Calculations on monoclinic BiCuO2 [#11] with r2SCAN+rVV10 yield a bulk modulus of 52.9 GPa. Calculations on a tetragonal Ca2As(001) slab [#139] (Ca termination above As) with r2SCAN+rVV10 yield a displacement of surface calcium atoms away from the middle of the slab of -0.08 angstrom. Calculations on electrons in monoclinic CaMg2F6 [#12] with HSE06+SOC yield a S (600 K, doping 1e+18 cm⁻³) of -513 μV/K, a S (600 K, doping 1e+19 cm⁻³) of -317 μV/K and a S (600 K, doping 1e+20 cm⁻³) of -139 μV/K. Calculations on rhombohedral Tl2AgFeF6 [#148] with r2SCAN+U yield a nearest-neighbour Fe–F distance of 1.94 angstrom, a nearest-neighbour Ag–F distance of 2.42 angstrom and a nearest-neighbour Tl–F distance of 2.85 angstrom. With evGW@r2SCAN, we obtain for trigonal GaAsSiS [#156] a calculated bandgap of 2.0 eV. Calculations on MgCd2Sn [P4/mmm] with r2SCAN yield a volume per atom of 23 Å^3/atom. Calculations on trigonal Fe2Co3Ga [#164] with r2SCAN yield a d ln M/d ln V of 0.34 and a bulk modulus of 207 GPa. With r2SCAN+rVV10 with HSE06 band edges, we obtain for P-43m Cu3VS4(100) on Immm Rb2PtS2(001) a valence band discontinuity ΔE_v (positive if higher in the film) of -0.85 eV and a conduction band discontinuity ΔE_c (positive if higher in the film) of -1.26 eV.